cubic AlCuHfPd (F-43m); r2SCAN meta-GGA; plasma frequency: 4.28 eV; rms Fermi velocity: 5.53 ×10⁵ m/s; resistivity times mean free path: 15.4 ×10⁻¹⁶ Ω m²
hexagonal B3Pt (P-6m2); MS-B86bl; density of states within about 0.2 eV of the Fermi level: 0.286 states/eV per atom; mean Fermi velocity: 6.090 10⁵ m/s